Simulation summary

Formula; Symmetry; Method; Result
P4/nmm TaMoN(001)/I-4 zinc gallium telluride (100) junction; -; r²SCAN+rVV10; "shortest interatomic distance across the interface 2.83 Å; dipole-induced potential shift at the interface -2.84 eV"
U2CrSe6; No. 14; r2SCAN; E_f -1.25 eV atom⁻¹